Ga2 Ge1 Pd8 in C2/m, no. 12 / r2SCAN / formation energy relative to the convex hull 31 meV/atom / cohesive energy 4.34 eV per atom / density of states at the Fermi level 0.34 per eV per atom / band value of the electronic specific heat coefficient 8.9 mJ/(mol K²) / density 10.59 g cm⁻³
Mg2RhZn3 in R-3m / r2SCAN / formation energy relative to the convex hull 0.0 meV/atom / cohesive energy 2.61 eV per atom / density of states at the Fermi level 0.38 per eV per atom / band value of the electronic specific heat coefficient 5.40 mJ/(mol K²) / density 6.15 g cm⁻³
Ge2 La2 O1 Sc2 in I4/mmm, no. 139 / r2SCAN / formation energy relative to the convex hull 0.0 meV/atom / cohesive energy 5.46 eV per atom / density of states at the Fermi level 0.40 per eV per atom / band value of the electronic specific heat coefficient 6.65 mJ/(mol K²) / density 5.73 g cm⁻³
Cu1 In1 Sr1 in C2/m, no. 12 / r2SCAN / formation energy relative to the convex hull 74 meV/atom / cohesive energy 3.00 eV per atom / density of states at the Fermi level 0.50 per eV per atom / band value of the electronic specific heat coefficient 3.51 mJ/(mol K²) / density 5.76 g cm⁻³
Au1 Bi3 Pd4 Sr2 in P4̄m2, no. 115 / r2SCAN+rVV10 / formation energy relative to the convex hull 28 meV/atom / cohesive energy 3.90 eV per atom / density of states at the Fermi level 0.43 per eV per atom / band value of the electronic specific heat coefficient 10.2 mJ/(mol K²) / density 9.85 g cm⁻³ / DFT+SOC formation energy -0.555 eV per atom
Ag2 Mg1 Zn1 in Imm2, no. 44 / r2SCAN / formation energy relative to the convex hull 15 meV/atom / cohesive energy 2.35 eV per atom / density of states at the Fermi level 0.21 per eV per atom / band value of the electronic specific heat coefficient 2.04 mJ/(mol K²) / density 7.62 g cm⁻³
Ba3 Ga2 Sn4 in C2/m, no. 12 / r2SCAN / formation energy relative to the convex hull 28 meV/atom / cohesive energy 3.41 eV per atom / density of states at the Fermi level 0.13 per eV per atom / band value of the electronic specific heat coefficient 2.70 mJ/(mol K²) / density 5.85 g cm⁻³ / DFT+SOC formation energy -0.655 eV per atom
MoIr5Al4 in P4/mmm / r2SCAN / formation energy relative to the convex hull 22 meV/atom / cohesive energy 6.44 eV per atom / density of states at the Fermi level 0.18 per eV per atom / band value of the electronic specific heat coefficient 4.3 mJ/(mol K²) / density 14.15 g cm⁻³ / DFT+SOC formation energy -0.852 eV per atom
YAg5 in C2/m / r2SCAN / formation energy relative to the convex hull 84 meV/atom / cohesive energy 3.18 eV per atom / density of states at the Fermi level 0.42 per eV per atom / band value of the electronic specific heat coefficient 6.00 mJ/(mol K²) / density 9.01 g cm⁻³
Co1 Cu3 Ga4 Y2 in P4̄m2, no. 115 / r2SCAN / formation energy relative to the convex hull 19 meV/atom / cohesive energy 4.06 eV per atom / density of states at the Fermi level 0.40 per eV per atom / band value of the electronic specific heat coefficient 9.3 mJ/(mol K²) / density 7.03 g cm⁻³
Co2 Hf1 Ir2 Ta1 Zn2 in P4̄m2, no. 115 / r2SCAN / formation energy relative to the convex hull 20 meV/atom / cohesive energy 5.62 eV per atom / density of states at the Fermi level 0.27 per eV per atom / band value of the electronic specific heat coefficient 5.04 mJ/(mol K²) / density 14.32 g cm⁻³ / DFT+SOC formation energy -0.503 eV per atom
AgCuHgSnS4 in I-4 / r2SCAN / formation energy relative to the convex hull 2 meV/atom / cohesive energy 3.14 eV per atom / density of states at the Fermi level 0.003 per eV per atom / band value of the electronic specific heat coefficient 0.056 mJ/(mol K²) / density 5.61 g cm⁻³ / DFT+SOC formation energy -0.348 eV per atom
Al2 Ba1 Ge2 Sr1 in P3̄m1, no. 164 / r2SCAN / formation energy relative to the convex hull 3 meV/atom / cohesive energy 3.69 eV per atom / density of states at the Fermi level 0.43 per eV per atom / band value of the electronic specific heat coefficient 6.06 mJ/(mol K²) / density 4.35 g cm⁻³
Ca2Ag5Al4 in Fmmm / r2SCAN / formation energy relative to the convex hull 89 meV/atom / cohesive energy 3.19 eV per atom / density of states at the Fermi level 0.39 per eV per atom / band value of the electronic specific heat coefficient 10.2 mJ/(mol K²) / density 5.29 g cm⁻³
Pd1 Ru1 Sc1 Y1 in F4̄3m, no. 216 / r2SCAN / formation energy relative to the convex hull 83 meV/atom / cohesive energy 5.31 eV per atom / density of states at the Fermi level 0.37 per eV per atom / band value of the electronic specific heat coefficient 3.44 mJ/(mol K²) / density 7.60 g cm⁻³
La2Y2Pb2C in I4/mmm / r2SCAN / formation energy relative to the convex hull 0.0 meV/atom / cohesive energy 5.02 eV per atom / density of states at the Fermi level 0.06 per eV per atom / band value of the electronic specific heat coefficient 0.98 mJ/(mol K²) / density 7.23 g cm⁻³ / DFT+SOC formation energy -0.844 eV per atom
Co6 Hf1 Zr5 in Immm, no. 71 / r2SCAN / formation energy relative to the convex hull 1 meV/atom / cohesive energy 5.60 eV per atom / density of states at the Fermi level 0.50 per eV per atom / band value of the electronic specific heat coefficient 14.2 mJ/(mol K²) / density 8.33 g cm⁻³ / DFT+SOC formation energy -0.335 eV per atom
Cu7 Y3 Zn2 in R3̄m, no. 166 / r2SCAN / formation energy relative to the convex hull 39 meV/atom / cohesive energy 3.78 eV per atom / density of states at the Fermi level 0.54 per eV per atom / band value of the electronic specific heat coefficient 15.1 mJ/(mol K²) / density 7.29 g cm⁻³
Au1 Ga4 Pd1 Sr2 in Amm2, no. 38 / r2SCAN / formation energy relative to the convex hull 64 meV/atom / cohesive energy 3.43 eV per atom / density of states at the Fermi level 0.39 per eV per atom / band value of the electronic specific heat coefficient 7.44 mJ/(mol K²) / density 7.10 g cm⁻³ / DFT+SOC formation energy -0.628 eV per atom
CoTaTe4 in Pmn21 / r2SCAN+rVV10 / formation energy relative to the convex hull 9 meV/atom / cohesive energy 4.19 eV per atom / density of states at the Fermi level 0.14 per eV per atom / band value of the electronic specific heat coefficient 1.98 mJ/(mol K²) / density 8.14 g cm⁻³ / DFT+SOC formation energy -0.298 eV per atom
Ti6Fe5Ir in Cmmm / r2SCAN / formation energy relative to the convex hull 4 meV/atom / cohesive energy 5.25 eV per atom / density of states at the Fermi level 0.48 per eV per atom / band value of the electronic specific heat coefficient 13.6 mJ/(mol K²) / density 7.81 g cm⁻³ / DFT+SOC formation energy -0.372 eV per atom
Cu1 Ni3 Sc2 Si4 in P4̄m2, no. 115 / r2SCAN / formation energy relative to the convex hull 0.0 meV/atom / cohesive energy 5.20 eV per atom / density of states at the Fermi level 0.40 per eV per atom / band value of the electronic specific heat coefficient 9.4 mJ/(mol K²) / density 5.32 g cm⁻³
Zr5CuIn4 in P4/mmm / r2SCAN / formation energy relative to the convex hull 34 meV/atom / cohesive energy 4.56 eV per atom / density of states at the Fermi level 0.57 per eV per atom / band value of the electronic specific heat coefficient 13.4 mJ/(mol K²) / density 7.76 g cm⁻³
Ca1 Sn2 Sr1 Zn2 in P3̄m1, no. 164 / r2SCAN / formation energy relative to the convex hull 10 meV/atom / cohesive energy 2.82 eV per atom / density of states at the Fermi level 0.10 per eV per atom / band value of the electronic specific heat coefficient 1.44 mJ/(mol K²) / density 5.17 g cm⁻³ / DFT+SOC formation energy -0.596 eV per atom